First-principles data

compound & space group & system & theory & remark & result \\
\hline
BaPb2Se3 & Immm & - & r2SCAN+rVV10 shifted to the HSE06 gap & - & a-axis refractive index at 589 nm 3.74; real part of the refractive index for E ∥ b at 589 nm 5.03; refractive index for 589 nm light polarised parallel to the c-axis 3.71 \\
K2AgSb & Cmcm & oxygen replacing antimony (OSb) & r2SCAN+rVV10 with HSE06 band edges & further charges may be stable & (+1/−1) charge transition level above the VBM 1.08 eV; (+1/−1) charge transition level below the CBM 0.62 eV \\
ordered Cs0.5Rb0.5CdBr0.5Cl2.5 & Pmc21 & - & HSE06 & - & computed Eg^dir 3.13 eV; computed band gap in the presence of spin-orbit coupling 3.09 eV \\
ScHfAu4Si2 & Amm2 & - & r²SCAN & - & density of electronic states g(E) within roughly 0.2 eV on either side of the Fermi level 0.266 states/eV per atom \\
Fe65Nb20Si15 glass & - & - & r²SCAN & a learned potential made the glass; some cells are partly ordered & isochoric specific heat capacity from harmonic phonons at 100 K 0.222 J/g·K; isochoric specific heat capacity from harmonic phonons at 150 K 0.303 J/g·K; isochoric specific heat capacity from harmonic phonons at 200 K 0.346 J/g·K; isochoric specific heat capacity from harmonic phonons at 250 K 0.370 J/g·K; isochoric specific heat capacity from harmonic phonons at 300 K 0.384 J/g·K; isochoric specific heat capacity from harmonic phonons at 400 K 0.400 J/g·K \\
yttrium tantalate (001) with a bismuth metasilicate (100) overlayer & - & - & r2SCAN+rVV10 & - & work of interfacial separation 2.04 J/m2; d_min (film–substrate) 2.16 Å \\
Ca2IrPtN & P4/mmm & - & r²SCAN & - & worst-axis resistivity scaling figure of merit ρ0 × λ 60.0 ×10⁻¹⁶ Ω m² \\
BeCu2SnS4 & I-42m & - & r²SCAN & - & lowest q = 0 optical phonon frequency ν_opt (minus sign if imaginary) 84.00 cm-1 \\
Mn2Rh2O7 & Fd-3m & - & r2SCAN+U & - & 3d-projected local density of states at the Fermi level per eV per manganese atom 0.32; 4d-projected local density of states at the Fermi level per eV per rhodium atom 0.91; 2p-projected local density of states at the Fermi level per eV per oxygen atom 0.34 \\
Ge2As2Se5 & P-3m1 & holes & HSE06 + spin-orbit coupling & - & thermoelectric power at 300 K and a carrier density of 1e+18 cm⁻³ 510 μV K⁻¹; thermoelectric power at 300 K and a carrier density of 1e+19 cm⁻³ 313 μV K⁻¹; thermoelectric power at 300 K and a carrier density of 1e+20 cm⁻³ 128 μV K⁻¹; thermoelectric power at 300 K and a carrier density of 1e+21 cm⁻³ 56 μV K⁻¹ \\
BaGe4O9 (barium tetragermanate) & P321 & +1.6% biaxial strain in the (11-20) plane, other dimensions held & PBEsol & doubtful: two programs disagree under PBEsol & strain energy 4.561 meV atom⁻¹ \\
Li6CrO5Br & I-4m2 & - & r2SCAN+U & - & computed band-gap energy 0.59 eV \\
CsBaCoF6 & Imma & - & r2SCAN+U & - & net magnetic moment μ 0.00 μB/atom \\
TiMo3N4 & Pm-3m & - & r²SCAN & - & maximum local magnetic moment 0.87 Bohr magnetons; μ_0M_s 0.07 T; abs(P(EF)) 3 %; magnetic energy difference ΔE = E_other − EFM (lowest-energy other order) -34 meV per magnetic atom \\
InGa4As5 & I-4m2 & - & PBEsol & - & lowest q = 0 optical phonon frequency ν_opt (minus sign if imaginary) 47.56 cm-1 \\
Y3Zn2In3 & P-62m & - & r²SCAN & - & density of electronic states g(E) within roughly 0.2 eV on either side of the Fermi level 0.525 states/eV per atom \\
Ni2Rh9Ir & P4/mmm & 193Ir Mössbauer spectrum & r²SCAN & - & δ(Ir) relative to metallic Ir 0.75 mm/s \\
ZrNiPt7 & Fmm2 & - & PBEsol & - & E_form -0.49 eV/atom \\
Ag2Au3 & P-1 & - & r²SCAN & - & DOS(EF) 0.25 per eV per atom \\
AuCu2Sn & I-4m2 & - & PBEsol & - & E_form -0.01 eV/atom \\
Ca2RhTiO6 & P21/c & at 300 K & r²SCAN & - & κL along a in a single 100 nm grain 4.2 W m-1 K-1; grain-interior phonon thermal conductivity parallel to b at 100 nm grain size 4.3 W m-1 K-1; lattice thermal conductivity along the c axis within a single 100 nm grain 4.7 W m-1 K-1 \\
ordered Rb0.8Na0.2H & R-3m & - & r²SCAN & - & energy above the convex hull 39 meV atom⁻¹; cohesion energy 1.80 eV/atom; mass density 2.55 g/cm³ \\
LaCo2Ga5 & Immm & - & r²SCAN & - & number of electrons in occupied 4s states per Ga atom 1.1; gallium 4s band centre (filled states only, Fermi level at zero) -6.53 eV; number of electrons in occupied 4p states per Ga atom 2.1; gallium 4p band centre (filled states only, Fermi level at zero) -3.51 eV \\
CaLa2MnO6 & R-3 & - & r2SCAN+U & - & Curie–Weiss temperature -11 K \\
CaAuZn2Si & I4mm & -3.6% uniaxial strain along [100] & HISS & without LO-TO splitting & highest optical phonon frequency at Γ 339 cm-1 \\
NaTmBr4 & P2/m & - & HSE06 & 4f levels left out & computed Eg^dir 4.54 eV \\
Mg7Pd2Ag & P3m1 & - & r²SCAN & - & main component Vzz of the EFG tensor at Ag 3.83 ×10²¹ V/m²; Ag-site field-gradient asymmetry parameter 0.00 \\
Tl2CdBr8 & C2/m & - & r2SCAN+rVV10 & - & distance between the nearest thallium and bromine atoms 2.53 Å; distance between the nearest cadmium and bromine atoms 2.77 Å \\
CaAg2In & Fm-3m & - & r²SCAN & - & Bader volume averaged over Ca sites 13.2 Å^3; Bader volume averaged over Ag sites 24.2 Å^3; Bader volume averaged over In sites 24.2 Å^3 \\
AgI3 & R-3m & at 3 GPa & MS0 & doubtful: so small a gap may close between the k-points & computed band-gap energy 0.05 eV \\
Mg4Sn5 & I4/mmm & - & r²SCAN & - & interband part of Im ε(ω) at a photon energy of 0.5 eV 226; interband part of Im ε(ω) at a photon energy of 0.75 eV 117; interband part of Im ε(ω) at a photon energy of 1 eV 74; interband part of Im ε(ω) at a photon energy of 1.25 eV 45; interband part of Im ε(ω) at a photon energy of 1.5 eV 33; interband part of Im ε(ω) at a photon energy of 2 eV 17 \\
LaZn2Ga4 & Cmmm & - & r²SCAN & - & elastic constant C11 102 GPa; elastic constant C12 57.9 GPa; elastic constant C13 53.5 GPa; elastic constant C22 126 GPa; elastic constant C23 60.5 GPa; elastic constant C33 94.3 GPa \\